| Crystal | Symmetry | System | Functional | Remark | Result |
|---|---|---|---|---|---|
| C12H12Cl2N2O3 | P-1 | - | r2SCAN+rVV10 | - | energy above hull 325 meV/atom; cohesive energy 4.78 eV/atom; density 1.61 g/cm³ |
| AlInO2Cl2 | Pmm2, No. 25 | - | HSE06+D3 | - | computed band gap 4.91 eV |
| N | C2/c | at 2 GPa | rVV10 | - | lowest optical phonon at the zone centre (negative if imaginary) 84.78 cm⁻¹ |
| Cs4AlSbCl12 | P4/mmm, No. 123 | - | r2SCAN+rVV10 | - | electron density of states mass 1.3 m_e; effective density of conduction states at 300 K 3.7e+19 per cm³; distance to the next conduction band 3.95 eV; hole mass 2.7 m_e; hole density of states mass 3.7 m_e; effective density of valence states at 300 K 1.8e+20 per cm³ |
| EuRuRhGe2 | I-4m2 | - | r²SCAN | - | electrons per atom (filled shells, Rh 4d) 8.3; band centre from the Fermi level (filled shells, Rh 4d) -2.81 eV; electrons per atom (filled shells, Ge 4s) 1.3; band centre from the Fermi level (filled shells, Ge 4s) -9.23 eV; electrons per atom (filled shells, Ge 4p) 2.7; band centre from the Fermi level (filled shells, Ge 4p) -3.42 eV |
| Hf2Ga3 on a c-BN(001) substrate | - | - | r²SCAN | - | interface energy 3.31 J/m² |
| BaCuF6 | R-3m, No. 166 | - | PBEsol | doubtful | density of states within about 0.2 eV of the Fermi level 0.477 states/eV per atom; largest spin moment on one atom 0.500 μB |
| chalcopyrite CuGaTe2 | - | ε_[100] = +1%, uniaxial | HISS+SOC | - | lowest optical phonon at the zone centre (negative if imaginary) 60.88 cm⁻¹ |
| Sr2Ag4InGe3 | P-4m2, No. 115 | - | r²SCAN | - | shear modulus 25.2 GPa; Young's modulus 66.9 GPa; Poisson ratio 0.33; density 6.93 g/cm³; hydrostatic bulk modulus 63.9 GPa; universal anisotropy index 0.28 |
| Ag2GaCrF8 | Cmmm, No. 65 | - | r2SCAN+U | - | electrons per atom (filled shells, Cr 3d) 3.9; band centre from the valence band top (filled shells, Cr 3d) -2.81 eV; electrons per atom (filled shells, F 2p) 5.6; band centre from the valence band top (filled shells, F 2p) -4.43 eV |
| melt-quenched amorphous WNiTaP (atomic ratio W:Ni:Ta:P = 30:25:20:25) | - | - | r²SCAN | a learned potential made the glass | Kubo-Greenwood resistivity at 300 K 194 μΩ cm |
| Ti6BiN | R-3m, No. 166 | - | r²SCAN | - | reflectance (450 nm) 56 %; reflectance (550 nm) 60 %; reflectance (633 nm) 58 %; reflectance (650 nm) 57 % |
| Sr2Bi2O2Se3 | C2/m | at 300 K | r²SCAN | - | lattice thermal conductivity (a) 0.92 W/(m K); lattice thermal conductivity (b) 2.4 W/(m K); lattice thermal conductivity (c) 0.87 W/(m K) |
| InVF4 | C2/c, No. 15 | - | r2SCAN+U | - | formation energy -2.76 eV per atom |
| MgMo2O7 | P21/c, No. 14 | temperature: 300 K | r²SCAN | - | cubic forces at classical thermal displacements percent of harmonic 14 |
| Sn5GeSi3C3 | P31m, No. 157 | - | PBEsol+D3 | doubtful: it includes the strain energy of another functional's geometry | energy of mixing from Ge2SiC and Sn2SiC in the P3m1 structure 53.09 meV/atom |